Computed values

Formula; Space group; Method; Net magnetic moment per formula unit [μB]
Rb2WO4; C2/m, #12; r²SCAN; 0.00